First-principles data

| crystal | symmetry | method | result |
|---|---|---|---|
| K3Hg2Cl2F5 | I4/mmm | r²SCAN | valence-band hole effective mass within the ab plane 1.8 m_e |
| RbMnP2O7 | P21/c | r2SCAN+U | effective mass of holes in the b direction 3.4 m_e; mh* along a 10 m_e; effective mass of holes along c* 49 m_e |
| Li3Fe2RhO6 | C2/m | r2SCAN+U | mh* along a 3.6 m_e; effective mass of holes in the b direction 3.6 m_e; effective mass of holes along c* 8.1 m_e |
| YAgOS | R-3m | r²SCAN | valence-band hole effective mass within the ab plane 1.1 m_e; hole effective mass along c 6.4 m_e |
| BaMnSiSe4 | P2_1/m | r2SCAN+rVV10 | effective mass of holes in the b direction 0.39 m_e; effective mass of holes at 6° to the bc-plane normal 4.4 m_e; effective hole mass along a direction tilted 6° from the c axis 6.1 m_e |
| KAuI3 | P2_1/c | r2SCAN+rVV10 | mh* (2° from c*) 0.18 m_e; effective mass of holes in the b direction 3.3 m_e; hole effective mass at 2° from the a axis 5.1 m_e |
| KNiRhF6 | Imma | r2SCAN+U | effective mass of holes in the b direction 2.2 m_e |
| RbOsO4 | I41/a | r²SCAN | valence-band hole effective mass within the ab plane 12 m_e |
| K6Na2MnW6O24·12H2O | R-3m | r2SCAN+U | valence-band hole effective mass within the ab plane 15 m_e; hole effective mass along c 10 m_e |
| CmTeF | P4/nmm | r²SCAN | valence-band hole effective mass within the ab plane 0.37 m_e; hole effective mass along c 7.9 m_e |
| ZnMn2GeO6 | R3 | r2SCAN+U | valence-band hole effective mass within the ab plane 1.7 m_e; hole effective mass along c 1.6 m_e |
| Ba2TeSe | Pmmn | r2SCAN+rVV10 | effective mass of holes in the b direction 0.56 m_e; mh* along a 0.67 m_e; hole effective mass along c 1.1 m_e |